First-principles data

Formula, Space group, Functional, Result
ordered In0.5Al0.5, "C2/m, No. 12", PBEsol, cell volume 84.78 Å³; number of atoms in the cell 4
Ta9Mo2Tc9, "Pmmm, No. 47", r2SCAN, cell volume (20 atoms) 318.2 Å³; volume per atom 15.91 Å³
Hf2S3Te, P3m1, r²SCAN+rVV10, cell volume 147.5 Å³; number of formula units Z 1
MgFeF6, "P21/c, No. 14", r²SCAN+U, cell volume (16 atoms) 197.4 Å³
HfNb2Sb, Cmcm, PET-MAD-S 1.6 (machine-learned potential), cell volume (Z = 4) 320.5 Å³
CsK2TlCl4, "P2/m, No. 10", SCAN, cell volume 271.2 Å³; number of formula units Z 1; volume per atom 33.91 Å³
Zr2Ni, "I4/mcm, No. 140", PET-OMAD-S (machine-learned potential), cell volume 212.1 Å³; number of atoms in the cell 12
PbSnSSe, "R3m, No. 160", HSE06, cell volume (hexagonal axes) 646.3 Å³; number of formula units Z 6
BiSi4N7, "F-43m, No. 216", r2SCAN, cell volume (Z = 4) 572.6 Å³
WOSCl2, Imm2, vdW-DF3-opt2, cell volume (10 atoms) 234.8 Å³
Pd7Zn, "I4/mmm, No. 139", PET-OMAD-S (machine-learned potential), cell volume (16 atoms) 229.5 Å³
CoIn3, P42/mnm, PBEsol, cell volume 321.0 Å³; number of atoms in the cell 16; volume per atom 20.06 Å³
InLi7O4, "Pmmm, No. 47", PBEsol, cell volume (Z = 1) 133.0 Å³; volume per atom 11.09 Å³
Li2CaGeO4, "I-42m, No. 121", r2SCAN, cell volume (Z = 2) 172.8 Å³; volume per atom 10.80 Å³
CaY2O4, "Fd-3m, No. 227", MACE-MPA-0 (machine-learned potential), cell volume 909.0 Å³; number of atoms in the cell 56; volume per atom 16.23 Å³
Ta2CuAl, "I4/mmm, No. 139", SCAN, cell volume (Z = 2) 122.7 Å³